HSE gives Cs2Rb2OCl2 (space group I4/mmm) a calculated band gap of 2.1 eV. HSE06 + spin-orbit coupling predicts that positive charge carriers (holes) in monoclinic SrZrV2O8 (space group C2/m, No. 12) has a highest power factor over relaxation time (300 K) of 8.9 ×10¹⁰ W/(m K² s), a highest power factor over relaxation time (600 K) of 24 ×10¹⁰ W/(m K² s) and a highest power factor over relaxation time (900 K) of 31 ×10¹⁰ W/(m K² s). r2SCAN+rVV10 predicts that monoclinic Sc3Co6CdIn2 (space group C2/m, No. 12) has a formation energy of 0.0 eV/atom. GGA-PBEsol predicts that orthorhombic CaSiPAs (space group I212121, No. 24) has a calculated band gap of 0.9 eV. r²SCAN predicts that tetragonal Zn5Al4 (space group I4/mmm, No. 139) has a reflectance (450 nm) of 85 %, a reflectance (550 nm) of 75 %, a reflectance (633 nm) of 73 % and a reflectance (650 nm) of 74 %. r2SCAN+rVV10 predicts that trigonal NaGaHfCl6 (space group P-31c, No. 163) has a distance to the next valence band of 0.50 eV. When Bi2Te2Se (R-3m) is measured, the band gap is 0.3 eV (n-type). r2SCAN+D4 predicts that kawazulite (Bi2Te2Se) has a calculated band gap of 0.6 eV. r2SCAN+rVV10 gives triclinic TlNbH2Cl8 (space group P-1, No. 2) a mean Bader charge (Tl) of 0.82 e, a mean Bader charge (Nb) of 2.46 e, a mean Bader charge (H) of 0.36 e and a mean Bader charge (Cl) of -0.50 e. r2SCAN+rVV10 with dielectric-dependent hybrid r2SCAN band edges predicts that I-42d ZnSnP2(110) on F-43m CdS(110) (remark: not checked against measurements) has a valence offset (film less substrate) of 1.27 eV and a conduction offset (film less substrate) of 0.45 eV. r2SCAN + spin-orbit coupling gives tetragonal BaS2 (space group I4/mcm, No. 140) a valence spin splitting of 0.00 meV, a valence spin splitting coefficient α of 0.00 eV Å, a conduction spin splitting of 0.00 meV and a conduction spin splitting coefficient α of 0.00 eV Å. HSE gives interstitial S in CuSCN (space group P63mc) a transition level above valence band (0/-1) of 1.90 eV, a transition level below conduction band (0/-1) of 1.30 eV, a transition level above valence band (-1/-2) of 2.54 eV and a transition level below conduction band (-1/-2) of 0.66 eV. r²SCAN predicts that Ta2CoAs (space group Amm2) has a volume of 15 Å³/atom. When CsPbBr3 (perovskite, Pnma) is measured, a = 5.874 Å (on the paper's own axes). When unstrained CsPbBr3 (orthorhombic, Pnma) is measured, the density is 4.86 g/cm³. r²SCAN gives orthorhombic CsPbBr3 (space group Pnma) (-1.2% uniaxial strain along [100]) a lattice constant a of 9.734 Å, a lattice constant b of 4.632 Å, a lattice constant c of 17.00 Å, a density of 5.025 g/cm³, a mean distance to the nearest neighbour of 3.113 Å and a shortest distance from Pb to its first shell of neighbours of 2.863 Å. r2SCAN + spin-orbit coupling gives L12 ScAl3 (space group Pm-3m, No. 221) (remark: The undoped crystal's own electrons and holes change the coefficient by 10 μV/K or more up to 10²¹ per cm³ at 300 K, up to 10²¹ at 600 K and up to 10²¹ at 900 K, and the second set's often at heavier doping and lower temperature too. Those values hang on the overlap, and on giving electrons and holes the same relaxation time. r2SCAN can close a real gap. HSE06 gives these bands no gap) a undoped Seebeck coefficient (300 K) of 1 μV/K, a undoped Seebeck coefficient (600 K) of 2 μV/K and a undoped Seebeck coefficient (900 K) of 2 μV/K. r2SCAN+rVV10 with HSE06 band edges gives the RhTe2/MoS2 monolayer junction (remark: this method failed a lab check: a barrier's change between two contacts, against spectra) an electron barrier of 0.781 eV and a hole barrier of 1.30 eV. r²SCAN predicts that orthorhombic Y2Zn3 (space group Fdd2, No. 43) has a mean Bader charge (Y) of 1.52 e and a mean Bader charge (Zn) of -1.01 e. HSE gives monoclinic Cs5Tc2N6 (space group C2/c, No. 15) a calculated band gap of 1.4 eV. HSE predicts that Ac2NiNpO8 (space group P-1) has a calculated band gap of 2.5 eV. r2SCAN+rVV10 predicts that triclinic Bi8ReAs7S24 (space group P1, No. 1) has a shear modulus of 18 GPa and a Young's modulus of 44 GPa. AM05 gives orthorhombic Ta2IrCo3Ni2 (space group Cmmm, No. 65) a density of states within about 0.2 eV of the Fermi level of 0.680 states/eV per atom, a spin polarisation near the Fermi level of -46.39 % and a largest spin moment on one atom of 0.452 μB. r2SCAN + spin-orbit coupling predicts that positive charge carriers (holes) in rhombohedral ScNbNi2Sn2 (space group R3m, No. 160) (remark: The undoped crystal's own electrons and holes change the coefficient by 10 μV/K or more up to 10¹⁹ per cm³ at 600 K and up to 10²⁰ at 900 K, and the second set's often at heavier doping and lower temperature too. Those values, of which some even have their sign reversed, hang on the gap, and on giving electrons and holes the same relaxation time. HSE06 gives these bands a gap of 0.60 eV) has a Seebeck coefficient at 300 K (doping 1e+18 per cm³) of 601 μV/K, a Seebeck coefficient at 300 K (doping 1e+19 per cm³) of 405 μV/K, a Seebeck coefficient at 300 K (doping 1e+20 per cm³) of 225 μV/K and a Seebeck coefficient at 300 K (doping 1e+21 per cm³) of 81 μV/K. HSE predicts that CrIn4 (space group Im-3m) has a lowest optical phonon at the zone centre (negative if imaginary) of 36.07 cm⁻¹. r²SCAN predicts that a BeCu contact to AlGaN2(10-10) has an interface energy of 0.49 J/m². r²SCAN predicts that orthorhombic Fe3Al2Si4 (space group Cmcm, No. 63) (temperature: 300 K) has a frequency below which heat is carried (50%) of 105 cm-1 and a frequency below which heat is carried (90%) of 281 cm-1. r²SCAN gives orthorhombic Li2VO2(PO4) (space group Pna21, No. 33) (temperature: 300 K) a median speed (heat carriers) of 3.2 km/s. r²SCAN predicts that tetragonal TiSb2 (space group I4/mcm, No. 140) has a plasma frequency of 1.59 eV, a rms Fermi velocity of 3.60 ×10⁵ m/s, a resistivity times mean free path of 74.6 ×10⁻¹⁶ Ω m², a lowest plasma frequency of 1.54 eV, a highest plasma frequency of 1.69 eV and a resistivity times mean free path along best axis of 61.9 ×10⁻¹⁶ Ω m². r²SCAN gives a neutral Ni monovacancy in trigonal NiTi3S6 (space group P-31c, No. 163) (Ni-rich regime) a formation energy of 0.5 eV. In the lab, Mn3Ga (P63/mmc) shows a saturation moment per atom of 0.015 μB (Ni3Sn type (D0_19), 0 K, from saturation magnetization). GGA-PBEsol gives D019 Mn3Ga a magnetic moment of 0.8 μB/atom. r²SCAN predicts that triclinic BaGa2SiSe6 (space group P1, No. 1) has a mean linear thermal expansion at 300 K in the full quasi-harmonic approximation by r2SCAN of 15.3 10⁻⁶/K and a share of the positive part of the expansion at 300 K that modes with a negative Grüneisen parameter cancel, by r2SCAN of 0.00 %. r2SCAN shifted to the HSE06 gap gives orthorhombic AgPaVS4 (space group Imma, No. 74) a calculated onset above band gap of 0.14 eV, an onset of direct absorption at 10 per μm of 1.96 eV, a direct absorption at 589 nm of 13 per μm and an efficiency of an ideal solar cell 0.5 μm thick by direct absorption of 27.0 %. GGA-PBEsol gives tetragonal Ni4PtAl3 (space group P4/mmm, No. 123) a volume of 12 Å³/atom. r²SCAN gives orthorhombic Au2Zn (space group Immm, No. 71) a colour CIELAB (L*) of 91, a colour CIELAB (a*) of -1, a colour CIELAB (b*) of 12 and a colour CIELAB (C*) of 12.